Computed values

At the r2SCAN+U level, Sc₂MnO₄ [Fd3̄m] shows a unit cell volume (Z = 8) of 691.0 Å³.
According to DFT-r2SCAN, TiFeSi2 [Immm] has a conventional cell volume of 612.0 Å³, a number of atoms in the cell of 48 and a volume per atom of 12.75 Å³.